DFT results

## Na₃PrTb₂Te₆ (C2/m)
HSE06 results
remark: 4f levels left out
calculated electronic band gap: 1.73 eV

## Sr₃Al₃Ge₂SbO₁₄ (P321)
HSE06 results
calculated electronic band gap: 5.47 eV